crystal & space group & functional & DOS at the Fermi level [per eV per atom] \\
\hline
Al6RhSi2 & P-62m & DFT (r2SCAN) & 0.17 \\
IrSiSr & Cmce & DFT (r2SCAN) & 0.28 \\